First-principles data

[r2SCAN+U] MgNi2O4 in I4_1/amd, No. 141: volume of the conventional unit cell = 278.9 Å³, number of formula units Z = 4, volume per atom = 9.960 Å³